First-principles data

Within r2SCAN, RuSi [C2/m] is found to have a cell volume of 101.5 Å³ and a number of atoms in the cell of 8.

HgCd4S5 [R3m] was studied in r²SCAN+rVV10, where its cell volume (hexagonal axes, 30 atoms) equals 754.2 Å³ and its volume per atom equals 25.14 Å³.

Within PET-OMat-S (machine-learned potential), CaZnBr2 [R-3m] is found to have a cell volume (hexagonal axes) of 485.6 Å³ and a number of atoms in the cell of 12.

Within PBEsol, GaN2Sc [P-6m2] is found to have a cell volume of 48.57 Å³ and a number of formula units Z of 1.

lanthanum oxide fluoride (LaOF) [F-43m] was studied in r2SCAN, where its cell volume (Z = 4) equals 189.6 Å³.

Within r2SCAN, WVC2 [P31m] is found to have a cell volume of 125.8 Å³ and a number of formula units Z of 3.

Within r2SCAN, HfPt2In [P4/mmm] is found to have a cell volume (Z = 1) of 73.26 Å³.

Br4CaLi2 [C2/m] was studied in r²SCAN+rVV10, where its cell volume equals 386.8 Å³ and its number of formula units Z equals 2.

Within PBEsol, titanium monosilicide (TiSi) [P4/nmm] is found to have a cell volume (Z = 2) of 59.05 Å³.

AlMg2NaTe4 [I-42m] was studied in r2SCAN, where its cell volume equals 542.9 Å³ and its number of atoms in the cell equals 16.

Within r2SCAN, scandium monoselenide (ScSe) [P63/mmc] is found to have a cell volume (Z = 4) of 163.1 Å³.

Within r²SCAN+SOC, AlGaPtSc [Cmc21] is found to have a cell volume of 272.1 Å³, a number of atoms in the cell of 16 and a volume per atom of 17.00 Å³.

InS3Sb [Cmc21] was studied in PET-OMat-S+D3(BJ) (machine-learned potential), where its cell volume (Z = 4) equals 467.3 Å³ and its volume per atom equals 23.37 Å³.

Within LDA, BGa3Sb4 [P-4m2] is found to have a cell volume of 200.0 Å³, a number of formula units Z of 1 and a volume per atom of 25.01 Å³.

Within r2SCAN, O7Os3Pt2 [Pnma] is found to have a cell volume (Z = 4) of 554.4 Å³.

Within r2SCAN, Al3Br2Hg3IS3 [P31m] is found to have a cell volume (Z = 1) of 346.6 Å³.

Within r2SCAN, N4ScY2Zr [P2/m] is found to have a cell volume of 104.3 Å³ and a number of formula units Z of 1.

elemental nitrogen (N) [P63/mmc] was studied in HSE06+D3 (remark: doubtful: two programs disagree under rev-vdW-DF2), where its cell volume equals 86.53 Å³, its number of atoms in the cell equals 4 and its volume per atom equals 21.63 Å³.

AlCuLa [P-62m] was studied in PBEsol, where its cell volume (Z = 3) equals 184.1 Å³.

Within r²SCAN+U, ZnMn6O7 [R3] is found to have a cell volume (hexagonal axes, 42 atoms) of 547.3 Å³.

hexagonal gallium(III) phosphide was studied in SCAN, where its cell volume equals 80.87 Å³ and its number of atoms in the cell equals 4.

Cd2S2SeTeZn2 [Pm] was studied in PBEsol, where its cell volume equals 198.5 Å³ and its number of formula units Z equals 1.

Ag6Au2MgNi8Pt19 [P-3m1] was studied in r2SCAN, where its cell volume equals 535.7 Å³ and its number of formula units Z equals 1.

HfO8SiZr2 [I-42m] was studied in r2SCAN, where its cell volume (Z = 2) equals 256.1 Å³.